r2SCAN run on Al2NiV3C (No. 227) finished: energy above hull = 0.0 meV/atom, cohesive energy = 5.34 eV/atom, states at Fermi level = 0.56 per eV per atom, unenhanced Sommerfeld coefficient = 9.31 mJ/(mol K²), density = 5.55 g/cm³
r²SCAN+rVV10 run on Cu2AgAsTe4 (No. 121) finished: energy above hull = 30 meV/atom, cohesive energy = 3.09 eV/atom, states at Fermi level = 0.15 per eV per atom, unenhanced Sommerfeld coefficient = 2.88 mJ/(mol K²), density = 6.18 g/cm³, formation energy with spin-orbit coupling = -0.021 eV/atom
r2SCAN run on CuAgIn2 (Amm2) finished: energy above hull = 101 meV/atom, cohesive energy = 2.86 eV/atom, states at Fermi level = 0.30 per eV per atom, unenhanced Sommerfeld coefficient = 2.84 mJ/(mol K²), density = 8.63 g/cm³
r²SCAN+rVV10 run on ZnBaSbI (No. 166) finished: energy above hull = 101 meV/atom, cohesive energy = 3.14 eV/atom, states at Fermi level = 0.016 per eV per atom, unenhanced Sommerfeld coefficient = 0.16 mJ/(mol K²), density = 5.21 g/cm³, formation energy with spin-orbit coupling = -1.096 eV/atom
r2SCAN run on Ir3NiY2Si4 (No. 115) finished: energy above hull = 62 meV/atom, cohesive energy = 6.33 eV/atom, states at Fermi level = 0.48 per eV per atom, unenhanced Sommerfeld coefficient = 11.2 mJ/(mol K²), density = 9.44 g/cm³, formation energy with spin-orbit coupling = -1.034 eV/atom
r2SCAN run on MnNbGe (No. 189) finished: energy above hull = 0.0 meV/atom, cohesive energy = 4.95 eV/atom, states at Fermi level = 0.57 per eV per atom, unenhanced Sommerfeld coefficient = 3.99 mJ/(mol K²), density = 7.93 g/cm³
r2SCAN run on IrRhEuSi2 (No. 119) finished: energy above hull = 0.0 meV/atom, cohesive energy = 5.88 eV/atom, states at Fermi level = 0.51 per eV per atom, unenhanced Sommerfeld coefficient = 6.05 mJ/(mol K²), density = 9.78 g/cm³, formation energy with spin-orbit coupling = -1.063 eV/atom
r2SCAN run on La4PdAgAu2 (R-3m) finished: energy above hull = 54 meV/atom, cohesive energy = 4.37 eV/atom, states at Fermi level = 0.88 per eV per atom, unenhanced Sommerfeld coefficient = 16.64 mJ/(mol K²), density = 9.12 g/cm³, formation energy with spin-orbit coupling = -0.688 eV/atom
r²SCAN+rVV10 run on Ag2NaCl4 (No. 74) finished: energy above hull = 25 meV/atom, cohesive energy = 2.86 eV/atom, states at Fermi level = 0.50 per eV per atom, unenhanced Sommerfeld coefficient = 8.19 mJ/(mol K²), density = 4.16 g/cm³
r2SCAN run on Zr3BS2 (No. 12) finished: energy above hull = 32 meV/atom, cohesive energy = 6.37 eV/atom, states at Fermi level = 0.25 per eV per atom, unenhanced Sommerfeld coefficient = 3.48 mJ/(mol K²), density = 5.62 g/cm³
r²SCAN+rVV10 run on ThSc2Rb3Te6 (No. 12) finished: energy above hull = 15 meV/atom, cohesive energy = 4.13 eV/atom, states at Fermi level = 0.50 per eV per atom, unenhanced Sommerfeld coefficient = 14.0 mJ/(mol K²), density = 5.29 g/cm³, formation energy with spin-orbit coupling = -1.434 eV/atom
r2SCAN run on PdNiZr (No. 12) finished: energy above hull = 77 meV/atom, cohesive energy = 5.37 eV/atom, states at Fermi level = 0.64 per eV per atom, unenhanced Sommerfeld coefficient = 4.50 mJ/(mol K²), density = 9.01 g/cm³
r2SCAN run on Zr3Ru2Rh (P4/mmm) finished: energy above hull = 26 meV/atom, cohesive energy = 6.60 eV/atom, states at Fermi level = 0.50 per eV per atom, unenhanced Sommerfeld coefficient = 7.02 mJ/(mol K²), density = 9.20 g/cm³
r2SCAN run on SnIrNi2 (No. 123) finished: energy above hull = 49 meV/atom, cohesive energy = 5.02 eV/atom, states at Fermi level = 0.57 per eV per atom, unenhanced Sommerfeld coefficient = 5.40 mJ/(mol K²), density = 12.97 g/cm³, formation energy with spin-orbit coupling = -0.088 eV/atom
r2SCAN run on Al5Mo (No. 150) finished: energy above hull = 0.0 meV/atom, cohesive energy = 4.19 eV/atom, states at Fermi level = 0.21 per eV per atom, unenhanced Sommerfeld coefficient = 2.94 mJ/(mol K²), density = 4.22 g/cm³ [measured: Al5Mo (phase not stated): density = 3.981 g/cm³ (X-ray)]
r2SCAN run on Sn6Pd6Ca (No. 71) finished: energy above hull = 41 meV/atom, cohesive energy = 4.10 eV/atom, states at Fermi level = 0.43 per eV per atom, unenhanced Sommerfeld coefficient = 13.3 mJ/(mol K²), density = 9.15 g/cm³, formation energy with spin-orbit coupling = -0.535 eV/atom
r2SCAN run on La2Cr2Ge2N (C2/m) finished: energy above hull = 6 meV/atom, cohesive energy = 4.73 eV/atom, states at Fermi level = 0.26 per eV per atom, unenhanced Sommerfeld coefficient = 4.20 mJ/(mol K²), density = 6.66 g/cm³
r2SCAN run on BiAu2Sc2 (No. 127) finished: energy above hull = 157 meV/atom, cohesive energy = 4.14 eV/atom, states at Fermi level = 0.57 per eV per atom, unenhanced Sommerfeld coefficient = 6.70 mJ/(mol K²), density = 10.73 g/cm³, formation energy with spin-orbit coupling = -0.708 eV/atom
r2SCAN run on Sr (R-3m) finished: energy above hull = 0.0 meV/atom, cohesive energy = 1.82 eV/atom, states at Fermi level = 0.99 per eV per atom, unenhanced Sommerfeld coefficient = 2.34 mJ/(mol K²), density = 2.57 g/cm³ [measured: Sr (Fm-3m): cohesive energy = 160.7 kJ/mol (sublimation enthalpy to monatomic gas at 298 K), Sommerfeld coefficient = 3.64 mJ/(mol K²) (low-temperature specific heat); Sr (α, fcc, Fm-3m): density = 2600 kg/m³ (293 K)]
r2SCAN run on InZrHf2 (No. 139) finished: energy above hull = 16 meV/atom, cohesive energy = 5.41 eV/atom, states at Fermi level = 0.87 per eV per atom, unenhanced Sommerfeld coefficient = 8.20 mJ/(mol K²), density = 10.6 g/cm³, formation energy with spin-orbit coupling = -0.208 eV/atom
r2SCAN run on BaPt6Al12 (R-3m) finished: energy above hull = 59 meV/atom, cohesive energy = 5.07 eV/atom, states at Fermi level = 0.18 per eV per atom, unenhanced Sommerfeld coefficient = 7.8 mJ/(mol K²), density = 8.19 g/cm³, formation energy with spin-orbit coupling = -0.883 eV/atom
r2SCAN run on Ni4Zr2HfSi4 (No. 71) finished: energy above hull = 23 meV/atom, cohesive energy = 5.89 eV/atom, states at Fermi level = 0.24 per eV per atom, unenhanced Sommerfeld coefficient = 6.3 mJ/(mol K²), density = 7.60 g/cm³, formation energy with spin-orbit coupling = -0.883 eV/atom
r2SCAN run on In2Au3Ba8 (No. 65) finished: energy above hull = 61 meV/atom, cohesive energy = 2.93 eV/atom, states at Fermi level = 0.98 per eV per atom, unenhanced Sommerfeld coefficient = 30.2 mJ/(mol K²), density = 5.76 g/cm³, formation energy with spin-orbit coupling = -0.520 eV/atom
r2SCAN run on V2RuIr5 (Pbam) finished: energy above hull = 10 meV/atom, cohesive energy = 6.89 eV/atom, states at Fermi level = 0.59 per eV per atom, unenhanced Sommerfeld coefficient = 11.12 mJ/(mol K²), density = 17.57 g/cm³, formation energy with spin-orbit coupling = -0.486 eV/atom
r2SCAN run on PdK2F8 (No. 12) finished: energy above hull = 99 meV/atom, cohesive energy = 2.99 eV/atom, states at Fermi level = 0.80 per eV per atom, unenhanced Sommerfeld coefficient = 20.8 mJ/(mol K²), density = 2.88 g/cm³
r²SCAN+rVV10 run on C20H20AsF6O4S12 (No. 2) finished: energy above hull = 246 meV/atom, cohesive energy = 4.42 eV/atom, states at Fermi level = 0.08 per eV per atom, unenhanced Sommerfeld coefficient = 12.0 mJ/(mol K²), density = 2.03 g/cm³
r²SCAN+rVV10 run on ScCuKSe3 (No. 11) finished: energy above hull = 30 meV/atom, cohesive energy = 4.19 eV/atom, states at Fermi level = 0.45 per eV per atom, unenhanced Sommerfeld coefficient = 6.30 mJ/(mol K²), density = 4.31 g/cm³
r²SCAN+rVV10 run on C18H8N5S2 (P21/m) finished: energy above hull = 371 meV/atom, cohesive energy = 5.45 eV/atom, states at Fermi level = 0.12 per eV per atom, unenhanced Sommerfeld coefficient = 8.9 mJ/(mol K²), density = 1.62 g/cm³
r2SCAN run on AlZn2SrGe (No. 44) finished: energy above hull = 11 meV/atom, cohesive energy = 2.85 eV/atom, states at Fermi level = 0.22 per eV per atom, unenhanced Sommerfeld coefficient = 2.65 mJ/(mol K²), density = 5.26 g/cm³
r2SCAN run on InCuRuSc (No. 47) finished: energy above hull = 67 meV/atom, cohesive energy = 4.48 eV/atom, states at Fermi level = 0.53 per eV per atom, unenhanced Sommerfeld coefficient = 4.96 mJ/(mol K²), density = 8.27 g/cm³
r2SCAN run on AuPd9Ti2 (No. 123) finished: energy above hull = 0.0 meV/atom, cohesive energy = 4.64 eV/atom, states at Fermi level = 0.47 per eV per atom, unenhanced Sommerfeld coefficient = 13.3 mJ/(mol K²), density = 11.5 g/cm³, formation energy with spin-orbit coupling = -0.498 eV/atom
r2SCAN run on Ag2Mg2La (No. 139) finished: energy above hull = 19 meV/atom, cohesive energy = 2.85 eV/atom, states at Fermi level = 0.73 per eV per atom, unenhanced Sommerfeld coefficient = 8.60 mJ/(mol K²), density = 5.60 g/cm³